[r2SCAN+rVV10] hexagonal La(0001)/trigonal BaMg₂P₂(0001) interface: shortest interatomic distance across the interface = 3.09 angstrom, interface dipole (ID) = 0.647 eV